{"formula": "Be2(BO3)(ClO2)", "sg": "C2", "xc": "r2SCAN+rVV10", "magnetic moment per formula unit [μB]": 0.00}
{"formula": "B1 CaS", "xc": "r2SCAN", "magnetic moment per formula unit [μB]": 0.00}
{"formula": "NaCl-type CeS", "xc": "optB88-vdW", "remark": "in its own antiferromagnetic order", "magnetic moment per formula unit [μB]": 0.00}
{"formula": "Nb2NiAl3", "sg": "P6_3/mmc, no. 194", "xc": "r2SCAN", "magnetic moment per formula unit [μB]": 0.00}
{"formula": "BaCa2O3", "sg": "Pmma", "xc": "r2SCAN", "magnetic moment per formula unit [μB]": 0.00}
{"formula": "Li2CoI4", "sg": "I-42m, no. 121", "xc": "r2SCAN+U+rVV10", "magnetic moment per formula unit [μB]": 0.00}
{"formula": "TlGa3As4", "sg": "I-42m, no. 121", "xc": "r2SCAN+rVV10", "magnetic moment per formula unit [μB]": 0.00}
{"formula": "Fe2Rh", "sg": "P-3m1, no. 164", "xc": "r2SCAN", "magnetic moment per formula unit [μB]": 7.0}
{"formula": "LiMnPO5", "sg": "P-1, no. 2", "xc": "HLE16", "magnetic moment per formula unit [μB]": 0.00}
{"formula": "La3Pd4As4", "sg": "Immm", "xc": "r2SCAN", "magnetic moment per formula unit [μB]": 0.00}
{"formula": "AuHf15Ti7NbO48", "sg": "Cmm2", "xc": "r2SCAN", "magnetic moment per formula unit [μB]": 0.00}
{"formula": "Y4CrGa12", "sg": "Im-3m, no. 229", "xc": "r2SCAN", "magnetic moment per formula unit [μB]": 0.00}